Computed values

Calculations on CH₆O₈P₂Pu [P2₁/c] with r2SCAN+rVV10 yield an electron effective mass mn* (density of states) of 13 m0, an effective conduction band density of states (300 K) of 1.2e+21 per cm³, an energy offset of the next same-spin conduction band of 0.00 eV, an energy offset to the CBM of the other spin channel of 0.95 eV, an effective mass (holes) of 14 m0 and a density of states effective mass of holes of 9.4 m0.
With PET-OMAD-S (machine-learned potential), we obtain for lithium niobium sulfide (Li₃Nb₂S₁₁) [C2/c] (remark: without LO-TO splitting) an ω_max(Γ) of 517 1/cm.
Calculations on Nb₁₂AlSi₅C₆ [P-62m] with PET-OMAD-S (machine-learned potential) yield an E_form of -0.62 eV atom⁻¹.
Calculations on hexagonal titanium diboride (10-11) on a rhombohedral Bi₂Te₂S(0001) substrate with r2SCAN+rVV10 (remark: this method failed a lab check: work of separation) yield a work of separation of 0.60 J/m^2.
With r2SCAN, we obtain for the (011) surface of Zr3TiBi2 [Immm] (ending in half a plane of Ti over Bi) a half the trace of the surface stress tensor (tensile positive) of 1.0 N/m.
Calculations on a vacancy–aluminum defect pair (V_Ga–Al_Ga) in indium gallium zinc oxide (InGaZnO₄) [P2/m] (ordered alloy) with HSE06 (remark: the host may rearrange around Al_Ga–v_Ga(0); Al_Ga–v_Ga can rearrange into a lower defect; shallow levels aren't counted) yield a q_max (most positive stable charge) of 0 e.
With HSE06, we obtain for CsKAs₂P [Fmmm] a theoretical minimum direct band gap of 1.02 eV and a theoretical energy gap including spin-orbit interaction of 0.93 eV.
With r2SCAN, we obtain for skutterudite Sn₃Ir₂Se₃ a phonon contribution to the Helmholtz free energy (T = 50 K) of 28 meV/atom, a phonon contribution to the Helmholtz free energy (T = 100 K) of 24 meV/atom, a phonon contribution to the Helmholtz free energy (T = 200 K) of 5 meV/atom, a phonon contribution to the Helmholtz free energy (T = 298 K) of -26 meV/atom, a phonon contribution to the Helmholtz free energy (T = 600 K) of -165 meV/atom and a phonon contribution to the Helmholtz free energy (T = 1000 K) of -407 meV/atom.